Compound; Space group; Functional; Result
EuHfO12S3; R3c; r²SCAN; J_s 0.29 T
EuH3Ni; Pm-3m; r²SCAN; "J_s 1.73 T; spin polarisation P(E_F) 59 %"
Hf4Ti3Zr; Pmm2; r²SCAN; "J_s 0.044 T; spin polarisation P(E_F) -4 %"
HfMnO6V2; P1; r2SCAN+U; J_s 0.11 T
K4CdPu3O12; Im-3m; r2SCAN+U; J_s 0.23 T
Mn2TaTi; P4/mmm; r²SCAN; "J_s 0.13 T; spin polarisation P(E_F) -54 %"
Sc2Se; Pnma; r²SCAN; "J_s 0.080 T; spin polarisation P(E_F) 1 %"
ClO4Rb2; P4_2/mnm; r2SCAN+rVV10; "J_s 0.22 T; spin polarisation P(E_F) -100 %"
Br7CrIn4; C2/m; r2SCAN+U+rVV10; "J_s 0.11 T; spin polarisation P(E_F) 16 %"
Co3(C4O4)2(OH)2; C2/m; r²SCAN; J_s 0.32 T
Cs3F8Ti; Cmcm; r²SCAN; J_s 0.045 T
Ba2CoO6Pd; C2/m; r2SCAN+U; "J_s 0.17 T; spin polarisation P(E_F) -97 %"
AuNSr6; C2/m; r2SCAN+rVV10; "J_s 0.015 T; spin polarisation P(E_F) 9 %"
Au2Ba7N2; C2/m; r²SCAN; "J_s 0.010 T; spin polarisation P(E_F) 14 %"
CGePu3; P6_3/mmc; r²SCAN; "J_s 1.76 T; spin polarisation P(E_F) 100 %"
FTeU; P-6m2; r²SCAN; "J_s 0.50 T; spin polarisation P(E_F) 88 %"
TiNi6Ga; P4/mmm; r²SCAN; "J_s 0.075 T; spin polarisation P(E_F) -70 %"
AgNiF6; R-3; r2SCAN+U; J_s 0.12 T
CaMn2PuO6; Cm; r2SCAN+U; "J_s 1.25 T; spin polarisation P(E_F) 100 %"
Si2Y3; P4/mbm; r²SCAN; "J_s 0.067 T; spin polarisation P(E_F) 16 %"
Br8Sn2TlV; P-1; r2SCAN+U+rVV10; J_s 0.062 T